DFT results

r2SCAN+U shifted to the HSE06 gap predicts that Ti3O5F (space group P-1) has a calculated absorption onset energy minus bandgap of 0.20 eV, a direct absorption onset at α = 10 μm⁻¹ of 2.07 eV, a direct-transition absorption coefficient α(589 nm) of 13 per μm and a η_max of an ideal 0.5 μm thick solar cell (direct transitions only) of 24.5 %.

r2SCAN shifted to the HSE06 gap gives Ba3Bi2O6 (space group I4/mmm) a calculated absorption onset energy minus bandgap of 0.61 eV, a direct absorption onset at α = 10 μm⁻¹ of 2.91 eV, a direct-transition absorption coefficient α(589 nm) of 4.3 per μm and a η_max of an ideal 0.5 μm thick solar cell (direct transitions only) of 16.2 %.

r2SCAN+rVV10 shifted to the HSE06 gap gives NaGaBr2 (space group P4/mmm) a calculated absorption onset energy minus bandgap of 0.07 eV, a direct absorption onset at α = 10 μm⁻¹ of 2.90 eV, a direct-transition absorption coefficient α(589 nm) of 2.0 per μm and a η_max of an ideal 0.5 μm thick solar cell (direct transitions only) of 23.1 %.

r2SCAN shifted to the HSE06 gap gives Na4MgNp3N8 (space group R-3m) a calculated absorption onset energy minus bandgap of 0.44 eV, a direct absorption onset at α = 10 μm⁻¹ of 3.13 eV, a direct-transition absorption coefficient α(589 nm) of 0.00 per μm and a η_max of an ideal 0.5 μm thick solar cell (direct transitions only) of 9.9 %.

r2SCAN shifted to the HSE06 gap predicts that OsPuH5 (space group Cmcm, orthorhombic) has a calculated absorption onset energy minus bandgap of 0.05 eV, a direct absorption onset at α = 10 μm⁻¹ of 2.65 eV, a direct-transition absorption coefficient α(589 nm) of 0.00 per μm and a η_max of an ideal 0.5 μm thick solar cell (direct transitions only) of 14.6 %.

r2SCAN shifted to the HSE06 gap gives PtSr2H6 (space group Cmce, orthorhombic) a calculated absorption onset energy minus bandgap of 0.06 eV, a direct absorption onset at α = 10 μm⁻¹ of 2.15 eV, a direct-transition absorption coefficient α(589 nm) of 0.00 per μm and a η_max of an ideal 0.5 μm thick solar cell (direct transitions only) of 19.7 %.

r2SCAN+rVV10 shifted to the HSE06 gap predicts that Tl3Nd2DyTe6 (space group C2/m) (remark: 4f levels left out) has a calculated absorption onset energy minus bandgap of 1.26 eV, a direct absorption onset at α = 10 μm⁻¹ of 2.73 eV, a direct-transition absorption coefficient α(589 nm) of 0.15 per μm and a η_max of an ideal 0.5 μm thick solar cell (direct transitions only) of 6.3 %.

r2SCAN+rVV10 shifted to the HSE06 gap gives AgSb2 (space group P2_1/c, monoclinic) a calculated absorption onset energy minus bandgap of 0.25 eV, a direct absorption onset at α = 10 μm⁻¹ of 1.30 eV, a direct-transition absorption coefficient α(589 nm) of 45 per μm and a η_max of an ideal 0.5 μm thick solar cell (direct transitions only) of 21.4 %.

r2SCAN+U+rVV10 shifted to the HSE06 gap predicts that VUCl6 (space group C2/m, monoclinic) has a calculated absorption onset energy minus bandgap of 0.00 eV, a direct absorption onset at α = 10 μm⁻¹ of 2.35 eV, a direct-transition absorption coefficient α(589 nm) of 0.00 per μm and a η_max of an ideal 0.5 μm thick solar cell (direct transitions only) of 10.1 %.

r2SCAN shifted to the HSE06 gap predicts that Be2CaP2 (space group P-3m1, trigonal) has a calculated absorption onset energy minus bandgap of 1.18 eV, a direct absorption onset at α = 10 μm⁻¹ of 2.90 eV, a direct-transition absorption coefficient α(589 nm) of 0.00 per μm and a η_max of an ideal 0.5 μm thick solar cell (direct transitions only) of 6.7 %.

r2SCAN+U shifted to the HSE06 gap gives V3CoO8 (space group P1, triclinic) a calculated absorption onset energy minus bandgap of 0.00 eV, a direct absorption onset at α = 10 μm⁻¹ of 2.62 eV, a direct-transition absorption coefficient α(589 nm) of 0.00 per μm and a η_max of an ideal 0.5 μm thick solar cell (direct transitions only) of 18.9 %.

r2SCAN+rVV10 shifted to the HSE06 gap gives ReCl3 (space group R-3m) a calculated absorption onset energy minus bandgap of 0.04 eV, a direct absorption onset at α = 10 μm⁻¹ of 1.56 eV and a η_max of an ideal 0.5 μm thick solar cell (direct transitions only) of 28.3 %.

r2SCAN+rVV10 shifted to the HSE06 gap gives GaGeSe3 (space group P-31m) a calculated absorption onset energy minus bandgap of 0.58 eV, a direct absorption onset at α = 10 μm⁻¹ of 2.34 eV, a direct-transition absorption coefficient α(589 nm) of 2.9 per μm and a η_max of an ideal 0.5 μm thick solar cell (direct transitions only) of 16.5 %.

r2SCAN shifted to the HSE06 gap predicts that CuCe2TlS4 (space group Cmcm, orthorhombic) has a calculated absorption onset energy minus bandgap of 0.80 eV, a direct absorption onset at α = 10 μm⁻¹ of 4.09 eV, a direct-transition absorption coefficient α(589 nm) of 0.00 per μm and a η_max of an ideal 0.5 μm thick solar cell (direct transitions only) of 10.3 %.

r2SCAN+U shifted to the HSE06 gap gives CoMn2O4 (space group I41/amd) a calculated absorption onset energy minus bandgap of 0.03 eV, a direct absorption onset at α = 10 μm⁻¹ of 3.25 eV, a direct-transition absorption coefficient α(589 nm) of 0.00 per μm and a η_max of an ideal 0.5 μm thick solar cell (direct transitions only) of 8.1 %.

r2SCAN shifted to the HSE06 gap predicts that Rb2PaI6O18 (space group R-3, rhombohedral) has a calculated absorption onset energy minus bandgap of 3.14 eV, a direct absorption onset at α = 10 μm⁻¹ of 5.66 eV, a direct-transition absorption coefficient α(589 nm) of 0.45 per μm and a η_max of an ideal 0.5 μm thick solar cell (direct transitions only) of 5.1 %.

r2SCAN+rVV10 shifted to the HSE06 gap predicts that C10H12Ag2N2O6S8 (space group P2_1/c, monoclinic) has a calculated absorption onset energy minus bandgap of 0.03 eV, a direct absorption onset at α = 10 μm⁻¹ of 3.00 eV, a direct-transition absorption coefficient α(589 nm) of 0.00 per μm and a η_max of an ideal 0.5 μm thick solar cell (direct transitions only) of 11.3 %.

r2SCAN+U shifted to the HSE06 gap gives VHfCa2O6 (space group P2_1/c, monoclinic) a calculated absorption onset energy minus bandgap of 0.25 eV, a direct absorption onset at α = 10 μm⁻¹ of 2.89 eV, a direct-transition absorption coefficient α(589 nm) of 0.00 per μm and a η_max of an ideal 0.5 μm thick solar cell (direct transitions only) of 6.3 %.

r2SCAN shifted to the HSE06 gap with spin–orbit coupling predicts that RhTe6Br3 (space group R-3c) has a calculated absorption onset energy minus bandgap of 0.29 eV, a direct absorption onset at α = 10 μm⁻¹ of 1.97 eV, a direct-transition absorption coefficient α(589 nm) of 17 per μm and a η_max of an ideal 0.5 μm thick solar cell (direct transitions only) of 24.1 %.

r2SCAN+U shifted to the HSE06 gap predicts that WO5P (space group C2/c, monoclinic) has a calculated absorption onset energy minus bandgap of 0.33 eV, a direct absorption onset at α = 10 μm⁻¹ of 3.44 eV, a direct-transition absorption coefficient α(589 nm) of 2.0 per μm and a η_max of an ideal 0.5 μm thick solar cell (direct transitions only) of 18.9 %.

r2SCAN shifted to the HSE06 gap predicts that RuMgBiO6 (space group P-31c, trigonal) has a calculated absorption onset energy minus bandgap of 0.15 eV, a direct absorption onset at α = 10 μm⁻¹ of 2.13 eV, a direct-transition absorption coefficient α(589 nm) of 7.6 per μm and a η_max of an ideal 0.5 μm thick solar cell (direct transitions only) of 22.7 %.

r2SCAN+rVV10 shifted to the HSE06 gap predicts that C16H4N2S2F6 (space group P-1, triclinic) has a calculated absorption onset energy minus bandgap of 0.05 eV, a direct absorption onset at α = 10 μm⁻¹ of 3.00 eV and a direct-transition absorption coefficient α(589 nm) of 0.00 per μm.

r2SCAN+rVV10 shifted to the HSE06 gap gives C8H5NiS5 (space group P21) a calculated absorption onset energy minus bandgap of 0.03 eV, a direct absorption onset at α = 10 μm⁻¹ of 1.42 eV and a η_max of an ideal 0.5 μm thick solar cell (direct transitions only) of 27.6 %.

r2SCAN+rVV10 shifted to the HSE06 gap predicts that EuHAt (space group P4/nmm, tetragonal) has a calculated absorption onset energy minus bandgap of 0.45 eV, a direct absorption onset at α = 10 μm⁻¹ of 2.99 eV, a direct-transition absorption coefficient α(589 nm) of 0.00 per μm and a η_max of an ideal 0.5 μm thick solar cell (direct transitions only) of 6.0 %.